With r2SCAN+rVV10, we obtain for amorphous Al75Sr25 oxide (remark: a learned potential made the glass; this method failed its lab check; its conductivities tend to be low) a Allen-Feldman thermal conductivity at 300 K of 0.943 W/(m K) and a thermal diffusivity at 300 K of 0.439 mm²/s.
With r2SCAN+rVV10, we obtain for amorphous Hf59Al41 oxide (remark: a learned potential made the glass; this method failed its lab check; its conductivities tend to be low) a Allen-Feldman thermal conductivity at 300 K of 0.905 W/(m K) and a thermal diffusivity at 300 K of 0.348 mm²/s.